ZrFe4P2 in P42/mnm by DFT-r2SCAN -> plasma frequency 3.09 eV, rms Fermi velocity 2.91 ×10⁵ m/s, resistivity times mean free path 17.0 ×10⁻¹⁶ Ω m², lowest plasma frequency 2.88 eV, highest plasma frequency 3.49 eV, resistivity times mean free path along best axis 14.1 ×10⁻¹⁶ Ω m²
K2AgAu in Cmcm by DFT-r2SCAN -> phonon-limited resistivity at 300 K along the best direction in r2SCAN 16.13 μΩ cm